Computed values

Compound, Space group, System, expt., Functional, Remark, Result
Ti2NbSi6, C222, -, -, r2SCAN, -, nearest neighbours (Si–Si) 2.53 Å; nearest neighbours (Ti–Si) 2.58 Å; nearest neighbours (Nb–Si) 2.62 Å
Cu2 S2 Si1 Te2 Zn1, "C2, #5", -, -, HSE06, -, calculated band gap 1.78 eV
O3 Si1 Sr1, "P2₁2₁2₁, #19", -, "O3 Si1 Sr1 (monoclinic): refractive index = 1.637 (at 589 nm, larger of two listed indices)", HSE06, -, electronic permittivity 2.67; refractive index 1.64; birefringence 0.009; reflectance below the gap 0.058; electronic polarisability 6.08 Å³ per formula unit
SO2, Aea2, at 2 GPa, -, GLLB-SC, -, hole mass (harmonic mean over directions) 1.882 m_e
Ga3 Ir1 Y4, "Pmm2, #25", 193Ir nuclear gamma resonance (NGR) spectrum, -, r2SCAN, -, isomer shift against Ir metal (Ir) 1.72 mm/s
K1 Li1 Pa1 Te3, "Cmcm, #63", -, -, r2SCAN+rVV10, -, field gradient Vzz (K) 0.22 ×10²¹ V/m²; field gradient's asymmetry (K) 0.33; quadrupole coupling size (K) 0.325 MHz; highest NQR line (K) 0.165 MHz; field gradient Vzz (Li) -0.033 ×10²¹ V/m²; field gradient's asymmetry (Li) 0.56
Al4 Co2 Ni1 Ru1, "Pmm2, #25", -, -, optB88-vdW, doubtful: it includes the strain energy of another functional's geometry, formation energy -0.65 eV/atom
Hg3 Mn3 Se4 Te2, "P3m1, #156", -, -, HISS, not the ground state, largest spin moment on one atom 4.630 μB
Bi2 O7 Si2, "C2/m, #12", under 12 GPa, -, r2SCAN+D3(BJ), -, lowest optical phonon at the zone centre (negative if imaginary) 71.93 cm⁻¹; mean electronic relative permittivity 4.245; long-wavelength refractive index (mean over directions) 2.060
La3YO6, Ia-3, "N on O's site, in the growth that favours it most", -, r2SCAN with HSE06 band edges, -, formation energy with Fermi level in mid gap 1.77 eV
Zr2Pd2AlBi, I-42d, holes, -, HSE06 with spin–orbit coupling, -, highest power factor over relaxation time (300 K) 15 ×10¹⁰ W/(m K² s); highest power factor over relaxation time (600 K) 36 ×10¹⁰ W/(m K² s); highest power factor over relaxation time (900 K) 47 ×10¹⁰ W/(m K² s)
Bi2 Ca1 La2, "P4/mbm, #127", -, -, r2SCAN, -, volume 34.3 Å³/atom
AlAs, -, "Ni migration by the interstitial mechanism, zinc-blende, charge 0", -, CCSD(T) embedded in RPA+, "It changes RPA+ by unusually much, and no larger region or basis confirmed that", migration barrier (in all three dimensions) 0.83 eV
YAlO₃(100)/Ta(110) interface, -, -, -, r2SCAN+rVV10, this method failed a lab check: a work of adhesion's change between two substrates, work of separation 1.95 J/m²; work of adhesion (at most twice the metal's surface energy) 1.95 J/m²; contact angle 109 degrees
MgHgTe2, P-4m2, "temperature: 300, mass of: Te, mass: 32.0", -, "Boltzmann equation in r2SCAN, with Te's mass set to 32", -, "mean lattice thermal conductivity at 300 K by the Boltzmann equation in r2SCAN, with one element's mass changed 1.78 W/(m K); lattice thermal conductivity in its best direction at 300 K by the Boltzmann equation in r2SCAN, with one element's mass changed 2.09 W/(m K); lattice thermal conductivity in its worst direction at 300 K by the Boltzmann equation in r2SCAN, with one element's mass changed 1.15 W/(m K); ratio of the best direction's lattice thermal conductivity to the worst's at 300 K by the Boltzmann equation in r2SCAN, with one element's mass changed 1.82; mean lattice thermal conductivity with one isotope of each element at 300 K by the Boltzmann equation in r2SCAN, with one element's mass changed 1.80 W/(m K); mean width of the phonons, as a share of their frequency, at 300 K by the Boltzmann equation in r2SCAN, with one element's mass changed 3.46 %"
skutterudite IrP₃, -, "Si(P), defect formation energy minimized over growth conditions", -, r2SCAN with HSE06 band edges, -, formation energy with Fermi level in mid gap -0.38 eV
C₁₄H₁₃NO₃S, "P1̄, #2", -, -, r2SCAN+rVV10, -, elastic constant (C24) 3.7 GPa; elastic constant (C25) 2.2 GPa; elastic constant (C26) -4.7 GPa; elastic constant (C34) -0.9 GPa; elastic constant (C35) 6.2 GPa; elastic constant (C36) -0.2 GPa
As1 Cs2 Li1 O4, "Cmc2₁, #36", temperature: 300 K, -, r2SCAN, -, median speed (heat carriers along the worst direction) 1.2 km/s; median lifetime (heat carriers along the worst direction) 7.8 ps
Cu8ZnAl2, P-1, -, -, r2SCAN, -, resistivity times mean free path along worst axis 8.21 ×10⁻¹⁶ Ω m²
Nb1 Rh1 Si1, "Pnma, #62", -, -, r2SCAN+rVV10, -, net magnetic moment 0.00 μB/atom
Mg2TiSiN4, Pmn21, at 300 K, -, r2SCAN, -, frequency below which heat is carried (50%) 106 cm-1; frequency below which heat is carried (90%) 255 cm-1
"Hg₀.₅Zn₀.₅S₀.₅Se₀.₅/Mg₀.₄₃₇₅Cd₀.₅₆₂₅S heterostructure, pseudomorphic on Cd₀.₆₂₅Mg₀.₃₇₅S(001)", -, -, -, HSE06 with spin–orbit coupling, -, electron barrier from the first layer into the second 0.859 eV; hole barrier from the first layer into the second 0.946 eV; calculated first layer's gap 1.177 eV; calculated second layer's gap 2.983 eV
Ge1 Hf1 Ir1, "P6̄2m, #189", -, -, r2SCAN, -, reflectance (450 nm) 46 %; reflectance (550 nm) 47 %; reflectance (633 nm) 49 %; reflectance (650 nm) 49 %
Cu1 Nd1 Te2, "P2₁/c, #14", elements: metals, -, r2SCAN+rVV10, -, energy of the cheapest swap of two unlike atoms 2.35 eV
Ga4 Hf3 Mn2, "C2/m, #12", -, -, r2SCAN, -, largest spin moment within a sphere 3.36 μB
In1 S4 Sb1, "C2/m, #12", -, -, PBEsol, -, density 4.439 g/cm³; mean distance to the nearest neighbour 2.533 Å; lattice constant a 13.20 Å; lattice constant b 3.664 Å; lattice constant c 6.361 Å; β of the conventional cell 117.4 °
Pd1 Rh3 Te8, "C2/m, #12", -, -, r2SCAN+rVV10, -, absorption of a small sphere in water (400 to 700 nm) 16 μm²/μm³; absorption of a small sphere in water (700 to 1350 nm) 5.1 μm²/μm³
Ca3 Ge1 Si3 Sr1, "Pmm2, #25", -, -, r2SCAN, -, elastic constant (C11) 114 GPa; elastic constant (C12) 28.4 GPa; elastic constant (C13) 26.6 GPa; elastic constant (C22) 98.7 GPa; elastic constant (C23) 30.5 GPa; elastic constant (C33) 86.0 GPa
C₁₆H₁₂Cl₂HgN₄O₂, "P1̄, #2", -, -, r2SCAN+rVV10, -, bulk modulus 14 GPa
ReAl12, Im-3, "(001) surface, 3.7 Å film", -, PET-OMAD-S (machine-learned potential), -, surface energy 1.33 J/m2
Fm-3m Pb(100) on I-42d AgAlSe2(101), -, -, -, r2SCAN+rVV10, this method failed a lab check: work of separation, work of separation 0.697 J/m²
Ag1 As1 Mg1 O4, "I4̄, #82", F(O), -, HSE06, -, transition level above valence band (+1/-1) 2.28 eV; transition level below conduction band (+1/-1) 1.23 eV